DFT (r2SCAN) gives Sr3Ga2O5Cl2 (P212121) an E_g (r2SCAN, no SOC) of 4.29 eV.